Task: estimate the DFT-PBEsol result for Au$_4$Ca$_2$K (space group I4/mmm).
Answer: density 9.05 g/cm^3, decomposition energy (negative if stable) 57 meV atom⁻¹ and total DOS at the Fermi energy 0.36 per eV per atom

Task: estimate the DFT-r2SCAN result for Ti$_2$LaBaO$_5$N (space group P1).
Answer: heat of formation -3.21 eV/atom

Q: What does r2SCAN+U give for IrFeBiO$_6$ (space group P-31c)?
A: The Bi 6s partial density of states at the Fermi level per eV per Bi atom is 0.014, the Bi 6p partial density of states at the Fermi level per eV per Bi atom is 0.027, the Fe 3d partial density of states at the Fermi level per eV per Fe atom is 0.074, the Ir 5d partial density of states at the Fermi level per eV per Ir atom is 1.16 and the O 2p partial density of states at the Fermi level per eV per O atom is 0.16.

Q: What does r2SCAN+SOC give for the (100) surface of YNbN2 (space group Pnma) (14.0 Å film)?
A: The calculated E$_g$ is 0.00 eV.

Q: What does DFT-r2SCAN give for ZnGdPO (space group R-3m) (temp. 600 K)?
A: The lattice thermal conductivity is 4.0 W/m-K, the κ$_{lat}$ without phonon-isotope scattering is 4.0 W/m-K, the polycrystalline lattice thermal conductivity (100 nm grain size) is 2.7 W/m-K, the thermal diffusivity α (lattice only) is 1.7 mm²/s, the C$_V$/V is 2.38 MJ/(m³ K) and the heat-capacity-weighted relative anharmonic linewidth (% of phonon frequency) is 4.1.

Task: estimate the DFT-r2SCAN result for GaIr$_3$La$_3$ (space group Cmcm).
Answer: interband ε$_2$ at 0.5 eV 91, interband ε$_2$ at 0.75 eV 60, interband ε$_2$ at 1 eV 39, interband ε$_2$ at 1.25 eV 27, interband ε$_2$ at 1.5 eV 24 and interband ε$_2$ at 2 eV 16

Task: estimate the r2SCAN+rVV10 result for Nb$_3$SeI$_3$Br$_4$ (space group P3m1) (temp. 300 K).
Answer: lattice thermal conductivity 2.9 W/m-K, κ$_{lat}$ without phonon-isotope scattering 2.9 W/m-K, polycrystalline lattice thermal conductivity (100 nm grain size) 1.9 W/m-K, thermal diffusivity α (lattice only) 2.1 mm²/s, C$_V$/V 1.39 MJ/(m³ K) and heat-capacity-weighted relative anharmonic linewidth (% of phonon frequency) 0.98

Task: estimate the DFT-r2SCAN result for Rh$_3$MoV$_2$ (space group P4/mmm).
Answer: bulk elastic modulus 266 GPa

Q: What does PET-OMat-S (machine-learned potential) give for PtK$_4$P$_2$ (space group R-3m)?
A: The heat of formation is -0.41 eV/atom.

Q: What does DFT (LDA) give for Hg3Zn2Te5 (space group I-4m2)?
A: The atomic volume is 31.2 Å3/atom.

Q: What does r2SCAN+rVV10 give for Nb$_3$TeAt$_7$ (space group P3m1)?
A: The electric field gradient V$_{zz}$ at Nb is -9.21 ×10²¹ V/m², the asymmetry parameter of the electric field gradient at Nb is 0.01, the magnitude of the Nb quadrupole coupling constant is 71.3 MHz, the highest ν$_{NQR}$(Nb) is 11.9 MHz, the electric field gradient V$_{zz}$ at Te is -4.16 ×10²¹ V/m² and the asymmetry parameter of the electric field gradient at Te is 0.00.

Q: What does r2SCAN+rVV10 give for Al$_2$EuSe$_4$ (space group Cccm) (temp. 600 K)?
A: The κ$_{ph}$ ∥ a is 1.9 W/m-K, the phonon thermal conductivity along b is 0.91 W/m-K and the lattice thermal conductivity κ$_l$ in the c direction is 0.88 W/m-K.

Q: What does DFT-r2SCAN give for the (001) surface of ScNbCo2Bi2 (space group Pmn21) (ending in half a plane of Co over ScBi, from the bulk band edges)?
A: The conduction band minimum below the vacuum level is 3.10 eV.

Q: What does DFT-r2SCAN give for In$_4$NiLa (space group Cmcm)?
A: The calculated E$_g$ is 0.00 eV.

Task: estimate the HSE06 + SOC result for p-type carriers in C$_4$H$_5$ON$_2$I (space group P-1).
Answer: maximum power factor divided by relaxation time at 300 K 8.0 ×10¹⁰ W/(m K² s), maximum power factor divided by relaxation time at 600 K 15 ×10¹⁰ W/(m K² s) and maximum power factor divided by relaxation time at 900 K 17 ×10¹⁰ W/(m K² s)

Task: estimate the DFT-r2SCAN result for Mn2FeAlC (space group P4/mmm).
Answer: Drude plasma frequency 2.09 eV, rms band velocity at the Fermi level 2.50 ×10⁵ m/s, ρ$_0$ × λ 29.7 ×10⁻¹⁶ Ω m², ω$_p$,min 2.07 eV, ω$_p$,max 2.12 eV and ρλ along the most favorable axis 27.7 ×10⁻¹⁶ Ω m²

Q: What does r2SCAN+D3(BJ)-ATM give for La substituting for Sr in Sr2Pd4InAs3 (space group C222) (1 in 6)?
A: The density of states N(E) averaged over approximately E$_F$ ± 0.4 eV is 0.507 states/eV per atom.

Task: estimate the r2SCAN+U+rVV10 shifted to the HSE06 gap result for CrNaGe$_2$Cl$_8$ (space group P-1).
Answer: energy at which direct absorption first reaches 1 per micrometre 3.00 eV, calculated onset energy in excess of the band gap E$_g$ 0.00 eV, energy at which direct absorption first reaches 10 per micrometre 3.13 eV, direct absorption coefficient at 589 nm 0.00 per μm and η$_{max}$ of an ideal 0.5 μm thick solar cell (direct transitions only) 4.6 %

Q: What does r2SCAN + SOC give for mobile electrons in K2NiF4-type calcium orthogermanate (space group I4/mmm)?
A: The thermopower at 300 K for a doping level of 1e+18 cm⁻³ is -392 μV K⁻¹, the thermopower at 300 K for a doping level of 1e+19 cm⁻³ is -202 μV K⁻¹ and the thermopower at 300 K for a doping level of 1e+20 cm⁻³ is -64 μV K⁻¹.

Task: estimate the DFT-HSE06 result for CuTlSe (space group P4/nmm).
Answer: calculated electronic band gap of a single layer 1.37 eV

Task: estimate the r2SCAN+rVV10 result for SnZn$_2$Ba$_2$As$_4$ (space group C2/m) (remark: metallic, and in good metals electrons carry most of the heat).
Answer: ratio of bulk to shear moduli (K/G) 1.78, longitudinal sound velocity 3.96 km s⁻¹, sound velocity v$_T$ (shear mode) 2.25 km s⁻¹, average elastic wave velocity v$_m$ 2.50 km s⁻¹, Debye temperature T$_D$ 253 K and lower limit of lattice thermal conductivity 0.55 W/m-K

Task: estimate the r2SCAN + SOC result for C22H18N4O4 (space group P-1).
Answer: valence-band spin splitting Δ$_v$ 0.00 meV, valence-band spin-splitting coefficient α 0.00 eV Å, spin splitting of the conduction band 0.00 meV and linear spin-splitting coefficient of the conduction band 0.00 eV Å

Q: What does DFT-r2SCAN give for PtIrRhNi (space group P4mm)?
A: The unsigned on-site spin magnetic moment (Ni, w/ SOC) is 0.57 μB and the unsigned on-site spin magnetic moment (Rh, w/ SOC) is 0.20 μB.

Task: estimate the r2SCAN+U shifted to the HSE06 gap result for Na2Ti3Cl8 (space group C2/m).
Answer: long-wavelength index of refraction 1.74, electronic part of the relative permittivity (ε$_{el}$) 3.02, real part of the complex refractive index at 589 nm 1.78, optical birefringence (λ → ∞) 0.054, optical anisotropy Δn (589 nm) 0.083 and Abbe number V$_d$ 19

Q: What does DFT-HSE06 give for GaAuYHg (space group F-43m)?
A: The atomic volume is 20.7 Å3/atom.

Q: What does DFT-r2SCAN give for InN (space group F-43m)?
A: The net spin moment is 0.00 μB/atom.

Task: estimate the r2SCAN + SOC result for mobile electrons in BaSeS$_2$ (space group P-42$_1$m).
Answer: maximum power factor divided by relaxation time at 300 K 8.4 ×10¹⁰ W/(m K² s), maximum power factor divided by relaxation time at 600 K 25 ×10¹⁰ W/(m K² s) and maximum power factor divided by relaxation time at 900 K 42 ×10¹⁰ W/(m K² s)

Q: What does r2SCAN + SOC give for Mg2NiPd9 (space group P4/mmm)?
A: The net spin magnetization is 0.14 T.

Q: What does r2SCAN + SOC give for Cu$_2$Pt$_4$Co (space group Cmmm)?
A: The MAE per unit volume is 2.00 MJ/m³, the magnetic anisotropy ΔE is 1.2 meV per magnetic atom, the μ₀H_K is 15 T, the magnetic hardness parameter √(K/(μ₀M_s²)) is 4.68, the theoretical limit of the magnetic energy product (BH)_max is 23 kJ/m³ and the net spin magnetization is 0.34 T.

Task: estimate the DFT-r2SCAN result for Cu$_2$LaGe$_2$ (space group I4/mmm).
Answer: average Bader volume per La atom 21.5 Å³, average Bader volume per Cu atom 14.6 Å³ and average Bader volume per Ge atom 19.9 Å³

Q: What does DFT-r2SCAN give for Cu$_2$MgCe (space group P6$_3$/mmc)?
A: The average Bader charge of Ce is 1.24 e, the average Bader charge of Mg is 1.37 e and the average Bader charge of Cu is -1.30 e.

Q: What does DFT-r2SCAN give for BeMg$_2$SiB$_2$C$_2$ (space group P3m1)?
A: The heat of formation is -0.13 eV/atom.